Q: What does DFT-LDA give for titanium aluminide in P-6m2, No. 187?
A: The net magnetic moment is 0.00 μB per formula unit.

Task: estimate the r2SCAN+rVV10 result for Sb4As2Te3 in P-6m2, No. 187.
Answer: net magnetic moment 0.00 μB/formula unit

Q: What does DFT-LDA give for MnRh2Al3 in P4/mmm, No. 123?
A: The magnetic moment is 2.05 μB/formula unit.

Task: estimate the r²SCAN result for tungsten pentoxide in Cmmm, No. 65.
Answer: net magnetic moment 0.00 μB per formula unit

Task: estimate the r²SCAN result for RbMgH3 in Pm-3m.
Answer: total spin moment 0.00 μB per formula unit

Task: estimate the r²SCAN result for Pd6GaSb2 in P-62m.
Answer: total magnetic moment per formula unit 0.00 μB

Task: estimate the r²SCAN result for KBa3Nd2Zn12 in Imm2, No. 44 (remark: 4f moments left out).
Answer: total spin moment 0.00 μB/formula unit

Task: estimate the r²SCAN result for CsRbLiI3 in Cmcm, No. 63.
Answer: magnetic moment per formula unit 0.00 μB

Q: What does r2SCAN+rVV10 give for Zr2AlN MAX phase?
A: The magnetic moment per formula unit is 0.00 μB.

Q: What does r²SCAN give for MnFeBeB in Pmc2_1, No. 26?
A: The total magnetic moment is 4.14 μB/formula unit.

Q: What does r²SCAN give for Bi3Re2O9 in C2/m, No. 12?
A: The magnetic moment per formula unit is 0.00 μB.

Task: estimate the HSE result for magnetite (iron(II,III) oxide) in Fd-3m, No. 227.
Answer: net magnetic moment 4.00 μB per formula unit

Q: What does r²SCAN give for ScB3O6 in C2?
A: The total magnetic moment per formula unit is 0.00 μB.

Task: estimate the r2SCANh result for V2F9 in P1.
Answer: magnetic moment 1.00 μB per formula unit

Task: estimate the r²SCAN result for Ho8Cu8AuPb7 in Fmm2 (remark: 4f moments left out).
Answer: magnetic moment 0.00 μB per formula unit

Q: What does r²SCAN give for La2YTe3 in P-62m?
A: The magnetic moment is 2.66 μB/formula unit.

Task: estimate the r2SCAN+rVV10 result for osbornite (titanium nitride).
Answer: magnetic moment per formula unit 0.00 μB

Task: estimate the r2SCANh result for Sr2TiSnO6 in I4/m, No. 87.
Answer: total spin moment 0.00 μB per formula unit

Task: estimate the r²SCAN result for Y3Zn6Ga5 in Immm, No. 71.
Answer: total spin moment 0.00 μB/formula unit

Q: What does r²SCAN give for CsCl-type TmIr (remark: 4f moments left out; the magnetic order is undecided)?
A: The net magnetic moment is 0.00 μB/formula unit.

Task: estimate the r²SCAN result for Hf3C2As in P6_3/mmc, No. 194.
Answer: magnetic moment 0.00 μB per formula unit

Task: estimate the r²SCAN result for CaZnSb2 in I4/mmm, No. 139.
Answer: magnetic moment 0.00 μB/formula unit

Task: estimate the r²SCAN result for Mo3Ir in Pm-3n, No. 223.
Answer: net magnetic moment 0.00 μB per formula unit

Q: What does optB88-vdW give for LiLaSb in P4/nmm, No. 129?
A: The magnetic moment is 0.00 μB per formula unit.